First-principles data

Compound  Symmetry  System  Functional  Result
La2 Sn1 Te1  #141  temperature: 300  Boltzmann equation in r2SCAN  mode-averaged phonon linewidth normalized by frequency at room temperature with the r2SCAN meta-GGA 0.4 %; r2SCAN BTE coherent share of κ_lat at room temperature 2.37 %
Ag1 As1 Mg1  #62  -  Boltzmann equation in r2SCAN  mode-averaged phonon linewidth normalized by frequency at room temperature with the r2SCAN meta-GGA 11.8 %
Hf2 O7 Tb2  #227  temperature: 300  Boltzmann equation in r2SCAN  mode-averaged phonon linewidth normalized by frequency at room temperature with the r2SCAN meta-GGA 14.3 %
Cr7 Cs6 Te10  #38  temperature: 300  Boltzmann equation in r2SCAN  mode-averaged phonon linewidth normalized by frequency at room temperature with the r2SCAN meta-GGA 3.0 %; relative coherence contribution to the lattice thermal conductivity at room temperature (r2SCAN) 22 %